Computed values

SevenNet-l3i5 (machine-learned potential) run on TiTa2NbO8 (C222) finished: conventional cell volume = 303.7 Å³, number of atoms in the cell = 24